Computed values

- Dy2GeAt2 (space group R-3m): r2SCAN+rVV10 hole mass (in the ab plane) 0.48 m_e, hole mass (along c) 4.2 m_e
- LaMn2 (space group #227): HSE06 hybrid DFT (remark: not the ground state) computed band gap 0.00 eV
- C14H18Co2N2O14 (space group #2): r2SCAN+U+rVV10 nearest neighbours (H–O) 0.97 Å, nearest neighbours (H–C) 1.08 Å, nearest neighbours (C–O) 1.25 Å, nearest neighbours (N–C) 1.34 Å, nearest neighbours (C–C) 1.38 Å, nearest neighbours (Co–O) 2.05 Å
- C20H13ClS (space group #2): HSE06 hybrid DFT computed band gap 2.34 eV
- CoTa2 (space group #140), +1% isotropic strain within the (110) plane: HSE06 hybrid DFT (remark: doubtful: the average over energy may be far from the value at the Fermi level itself, and can even change the other way) density of states within about 0.2 eV of the Fermi level 0.654 states/eV per atom
- Nb2SSeTi2 (space group #74), applied [010]–[001] shear of +3.38%: r2SCAN+D3(BJ) lowest optical phonon at the zone centre (negative if imaginary) 70.63 cm⁻¹
- AgAlP2Se6 (space group C2), holes: r2SCAN+SOC highest power factor over relaxation time (300 K) 13 ×10¹⁰ W/(m K² s), highest power factor over relaxation time (600 K) 21 ×10¹⁰ W/(m K² s), highest power factor over relaxation time (900 K) 27 ×10¹⁰ W/(m K² s)
- Ag2In3La3Pd (space group #189): r2SCAN meta-GGA formation energy -0.63 eV/atom